Computed values

[r²SCAN] intermetallic CoRu2Ir3 in P21/m: energy above hull (E_hull) = 68 meV atom⁻¹, cohesive energy Ec = 6.42 eV/atom, total DOS at the Fermi energy = 0.81 per eV per atom, unrenormalized Sommerfeld coefficient γ0 = 11.46 mJ/(mol K²), density ρ = 17.21 g cm⁻³, E_form (SOC) = 0.021 eV/atom
[r²SCAN] intermetallic Ta3Fe in P21/m: energy above hull (E_hull) = 111 meV atom⁻¹, cohesive energy Ec = 7.08 eV/atom, total DOS at the Fermi energy = 0.60 per eV per atom, unrenormalized Sommerfeld coefficient γ0 = 5.64 mJ/(mol K²), density ρ = 15.14 g cm⁻³, E_form (SOC) = 0.046 eV/atom
[r²SCAN] Nb4CAs2 in Pbam: energy above hull (E_hull) = 59 meV atom⁻¹, cohesive energy Ec = 6.24 eV/atom, total DOS at the Fermi energy = 0.42 per eV per atom, unrenormalized Sommerfeld coefficient γ0 = 6.93 mJ/(mol K²), density ρ = 7.90 g cm⁻³
[r²SCAN] intermetallic Mg6ZnGa5 in Cmmm: energy above hull (E_hull) = 55 meV atom⁻¹, cohesive energy Ec = 2.28 eV/atom, total DOS at the Fermi energy = 0.33 per eV per atom, unrenormalized Sommerfeld coefficient γ0 = 9.5 mJ/(mol K²), density ρ = 4.25 g cm⁻³
[r²SCAN+rVV10] barium gallium bismuth antimonide (Ba2GaBiSb) in Pmmn: energy above hull (E_hull) = 66 meV atom⁻¹, cohesive energy Ec = 3.49 eV/atom, total DOS at the Fermi energy = 0.43 per eV per atom, unrenormalized Sommerfeld coefficient γ0 = 5.05 mJ/(mol K²), density ρ = 5.93 g cm⁻³, E_form (SOC) = -0.932 eV/atom
[r²SCAN] intermetallic Ti2Au2Ga in Cmmm: energy above hull (E_hull) = 92 meV atom⁻¹, cohesive energy Ec = 4.22 eV/atom, total DOS at the Fermi energy = 0.54 per eV per atom, unrenormalized Sommerfeld coefficient γ0 = 6.40 mJ/(mol K²), density ρ = 11.06 g cm⁻³, E_form (SOC) = -0.426 eV/atom
[r²SCAN+rVV10] MnTe2 in R-3m: energy above hull (E_hull) = 12 meV atom⁻¹, cohesive energy Ec = 3.22 eV/atom, total DOS at the Fermi energy = 0.45 per eV per atom, unrenormalized Sommerfeld coefficient γ0 = 3.15 mJ/(mol K²), density ρ = 6.38 g cm⁻³, E_form (SOC) = -0.402 eV/atom [measured: MnTe2 (Pa-3): density = 6.15 g/cm³ (from lattice constant), formation enthalpy = -125.6 kJ/mol]
[r²SCAN] intermetallic LaAg3In2 in C2/m: energy above hull (E_hull) = 12 meV atom⁻¹, cohesive energy Ec = 3.22 eV/atom, total DOS at the Fermi energy = 0.34 per eV per atom, unrenormalized Sommerfeld coefficient γ0 = 4.86 mJ/(mol K²), density ρ = 8.48 g cm⁻³
[r²SCAN] intermetallic YZr2Ir2In3 in Amm2: energy above hull (E_hull) = 39 meV atom⁻¹, cohesive energy Ec = 5.34 eV/atom, total DOS at the Fermi energy = 0.55 per eV per atom, unrenormalized Sommerfeld coefficient γ0 = 10.32 mJ/(mol K²), density ρ = 9.88 g cm⁻³, E_form (SOC) = -0.721 eV/atom
[r²SCAN] intermetallic Ti2PdCu3 in C2/c: energy above hull (E_hull) = 79 meV atom⁻¹, cohesive energy Ec = 4.41 eV/atom, total DOS at the Fermi energy = 0.84 per eV per atom, unrenormalized Sommerfeld coefficient γ0 = 11.88 mJ/(mol K²), density ρ = 7.98 g cm⁻³
[r²SCAN] Pd13Cu2 in P-1: energy above hull (E_hull) = 10 meV atom⁻¹, cohesive energy Ec = 4.10 eV/atom, total DOS at the Fermi energy = 1.21 per eV per atom, unrenormalized Sommerfeld coefficient γ0 = 42.9 mJ/(mol K²), density ρ = 11.49 g cm⁻³
[r²SCAN] VFeCoRu in Pmmm: energy above hull (E_hull) = 137 meV atom⁻¹, cohesive energy Ec = 5.23 eV/atom, total DOS at the Fermi energy = 0.62 per eV per atom, unrenormalized Sommerfeld coefficient γ0 = 5.80 mJ/(mol K²), density ρ = 8.81 g cm⁻³
[r²SCAN] intermetallic Y5Cu2Ag in I4/mcm: energy above hull (E_hull) = 40 meV atom⁻¹, cohesive energy Ec = 4.07 eV/atom, total DOS at the Fermi energy = 0.96 per eV per atom, unrenormalized Sommerfeld coefficient γ0 = 18.08 mJ/(mol K²), density ρ = 5.67 g cm⁻³
[r²SCAN+rVV10] cerium americium phosphide (Ce5AmP6) in C2/m: energy above hull (E_hull) = 0.0 meV atom⁻¹, cohesive energy Ec = 5.48 eV/atom, total DOS at the Fermi energy = 1.69 per eV per atom, unrenormalized Sommerfeld coefficient γ0 = 47.9 mJ/(mol K²), density ρ = 6.20 g cm⁻³, E_form (SOC) = -1.685 eV/atom
[r²SCAN] intermetallic BaPdAgIn in R3m: energy above hull (E_hull) = 40 meV atom⁻¹, cohesive energy Ec = 3.36 eV/atom, total DOS at the Fermi energy = 0.52 per eV per atom, unrenormalized Sommerfeld coefficient γ0 = 4.92 mJ/(mol K²), density ρ = 7.07 g cm⁻³
[r²SCAN] intermetallic EuPdZn in Pnma: energy above hull (E_hull) = 0.0 meV atom⁻¹, cohesive energy Ec = 3.24 eV/atom, total DOS at the Fermi energy = 0.57 per eV per atom, unrenormalized Sommerfeld coefficient γ0 = 4.02 mJ/(mol K²), density ρ = 8.55 g cm⁻³